Calculated properties

* Fr2NaCmCl6 [Fm-3m, no. 225]: r2SCAN+rVV10 local magnetic moment on Cm 6.65 μB